Calculated properties

According to r²SCAN, BaAu₂Ga₂ [P4/nmm] has a volume per atom of 22.8 Å³/atom. At the r2SCAN+rVV10 and r2SCAN level, CuIn₅Se₈ [P4̄2m] (remark: signs depend on the cell's orientation) shows a piezoelectric charge constant (d14) of -10.8 pC/N and a piezoelectric charge constant (d36) of -6.8 pC/N. At the HSE level, NbZrCN [R3m] (remark: without LO-TO splitting) shows an ω_max(Γ) of 640 cm⁻¹. At the r²SCAN level, lithium niobate-type zinc metagermanate shows an incompressibility of 225 GPa. At the r²SCAN level, LiF₃ [R3̄m] (remark: doubtful: two programs disagree under PBEsol) shows a volume per atom of 10.3 Å³/atom. At the r²SCAN level, TaRuSi [P6̄2m] shows a zz component of the Ta electric-field-gradient tensor in its principal axis system of -8.69 ×10²¹ V/m², a ηQ(Ta) of 0.41, an absolute value of eQV_zz/h at the tantalum nucleus of 666 MHz, a max. NQR freq. (Ta) of 140 MHz, a zz component of the Ru electric-field-gradient tensor in its principal axis system of -2.81 ×10²¹ V/m² and a ηQ(Ru) of 0.29. According to r²SCAN, Ag₆SeF₁₂ [R3̄] has a mean Bader atomic volume of silver of 18.4 Å3, a mean Bader atomic volume of selenium of 9.5 Å3 and a mean Bader atomic volume of fluorine of 13.7 Å3. According to r²SCAN, Lu₅Ge₃C [P6₃/mcm] has a DOS at EF of 0.62 per eV per atom. According to r2SCAN with HSE06's shift, glassy (SiO₂)₀.₇₆₈(P₂O₅)₀.₀₈₁(MgO)₀.₁₅₁ (remark: a learned potential made the glass) has a computed Tauc gap energy ET of 7.16 eV and a refractive index at a wavelength of 633 nm of 1.506. At the SevenNet-0+D3(BJ) (machine-learned potential) level, La₄TeSe₃Cl₄ [Fmm2] shows a max. Γ phonon freq. (computed cell) of 200.2 cm⁻¹. According to DFT-LDA, (NH4)6Sb4(SO4)3F12 [P3] has a static dielectric constant of 9.0. Measurements on it find a static permittivity of 7.6 (single crystal, along a, independent of temperature). At the r²SCAN level, the 121Sb Mössbauer spectrum of barium antimonate [Fddd] shows a Sb IS vs. InSb of 7.70 mm/s, an electric quadrupole interaction parameter eQV_zz for antimony of -2.79 mm/s, a zz component of the Sb electric-field-gradient tensor in its principal axis system of 6.37 ×10²¹ V/m² and a ηQ(Sb) of 0.76. According to r²SCAN, URh₂Ge₂ [Fmmm] has a density of states N(E) averaged over approximately EF ± 0.4 eV of 0.703 states/eV per atom and a largest local magnetic moment (spin contribution) of 2.494 μ_B. At the r2SCAN+rVV10 level, C9H10EuN3O9 [P-1] shows a stiffness coefficient c11 of 48.7 GPa, a stiffness coefficient c12 of 25.3 GPa, a stiffness coefficient c13 of 25.9 GPa, a stiffness coefficient c22 of 30.9 GPa, a stiffness coefficient c23 of 20.7 GPa and a stiffness coefficient c33 of 43.5 GPa. At the G0W0 from r2SCAN level, ZrMoO₄ [I4₁/amd] (start: r²SCAN) shows a r2SCAN+G0W0 band gap of 2.59 eV, a smallest same-spin direct gap from G0W0 on top of r²SCAN of 3.21 eV, a spin splitting of the conduction band edge (r2SCAN+G0W0) of 0.31 eV and a spin splitting ΔE_VBM (G₀W₀/r²SCAN) of 1.56 eV. According to r²SCAN, NaNbS₂ [P6₃/mmc] has an average LO phonon energy of 28 meV. At the r²SCAN level, B20 NiSi [P213] shows a net magnetization of 0.00 μB per atom. At the HSE level, an As-on-In antisite defect in InAl₂As₃ [Cc] shows a charge-state transition level (+2/+1) referenced to the VBM of 0.54 eV, a charge-state transition level (+2/+1) under the CBM of 1.49 eV, a charge-state transition level (+1/0) referenced to the VBM of 0.94 eV, a charge-state transition level (+1/0) under the CBM of 1.10 eV, a charge-state transition level (0/-1) referenced to the VBM of 2.01 eV and a charge-state transition level (0/-1) under the CBM of 0.03 eV. At the r2SCAN+rVV10 shifted to the HSE06 gap level, RbLaPuCl₆ [P3̄1c] shows a long-wavelength refractive index of 1.85, a high-frequency relative permittivity of 3.41, a RI at 589 nm of 2.27, a Δn (long-wavelength limit) of 0.231, a birefringence (λ = 589 nm) of 0.796 and a direct absorption edge (α = 1 μm⁻¹) of 1.68 eV. According to r²SCAN, CsNbS₃ [Amm2] (remark: doubtful: it relaxed to a cell whose proportions differ from the given one's by over 8%) has an incompressibility of 20 GPa. According to r2SCAN+rVV10, C14H8F6N2 [P21/c] has a ⟨q_Bader⟩(C) of 0.31 e, a ⟨q_Bader⟩(H) of 0.09 e, a ⟨q_Bader⟩(N) of -0.49 e and a ⟨q_Bader⟩(F) of -0.68 e. According to LAK, CdZr [P4/nmm] has a density of states N(E) averaged over approximately EF ± 0.2 eV of 0.750 states/eV per atom and a ⟨vF⟩ of 3.833 10⁵ m/s. At the r2SCAN with HSE06 band edges level, a substitutional Ir impurity in cubic diamond (carbon) shows an E_ZPL (hole capture, initial charge 0) of 3.29 eV, a Franck-Condon shift dFC for capture of a hole by a center of charge 0 of 0.27 eV, an average phonon energy for hole capture in charge state 0 of 99 meV, a lower bound to the Huang-Rhys S factor for hole capture at a centre in charge state 0 of 2.7, a classical nonradiative hole-trapping barrier (defect charge 0 before capture) of 8.38 eV and a vertical emission energy for radiative hole capture by the 0 state of 3.02 eV. At the HSE level, BaBiO₂I [I4mm] (+6.75% shear strain between [100] and [001]) shows a computed lowest direct band-gap energy E_dir of 3.201 eV. According to OFR2, MnCoPtAu [Pmmm] (remark: not the ground state; doubtful: the run may have ended in a false, metastable or unconverged electronic or spin state) has a net magnetization of 0.45 μB per atom. At the r²SCAN level, LuSF [R-3m] shows a pressure coefficient of the band gap dE_g/dP of -30.9 meV/GPa, a computed derivative of the band gap with respect to ln V of 2.78 eV, a computed hydrostatic deformation potential of the lowest direct gap (dE/d ln V) of 2.30 eV and a bulk modulus of 90.1 GPa. At the r²SCAN level, CaIrAl₂ [Pnma] shows an absorption cross section per unit volume of a small sphere in water from 400 to 700 nm of 16 μm²/μm³ and an absorption cross section per unit volume of a small sphere in water from 700 to 1350 nm of 5.0 μm²/μm³. At the r²SCAN level, Pd₉InAl₂ [P4/mmm] shows a closest Pd–Al contact distance of 2.71 Å, a shortest Pd–Pd bond length of 2.72 Å and a closest Pd–In contact distance of 2.77 Å. At the PBEsol+D3(BJ) level, ordered Mg₀.₅Zn₀.₅O [P4/mmm] (-1% uniaxial strain along [110]) shows a computed band gap of 1.83 eV. Experiment gives Mg0.5Zn0.5O (alloy) a band gap of 4.5 eV (film). According to r2SCAN+rVV10, KAgPaTe₃ [Cmcm] has a K 3p orbital occupancy per atom of 6.0, a centroid of the occupied K 3p PDOS (E_VBM = 0) of -14.56 eV, an Ag 4d orbital occupancy per atom of 9.8, a centroid of the occupied Ag 4d PDOS (E_VBM = 0) of -4.71 eV, a Pa 6d orbital occupancy per atom of 2.6 and a Pa 5f orbital occupancy per atom of 1.9. At the r²SCAN level, Rh6CuAl5 [Cmmm] shows a mean Bader atomic volume of rhodium of 20.2 Å3, a mean Bader atomic volume of copper of 10.5 Å3 and a mean Bader atomic volume of aluminum of 5.0 Å3. According to r²SCAN, SrMnRhO₆ [P312] (at 600 K) has a median speed of heat-carrying phonons along the highest-κ direction of 2.2 km s⁻¹ and a median lifetime of heat-carrying phonons along the direction of highest thermal conductivity of 2.7 ps.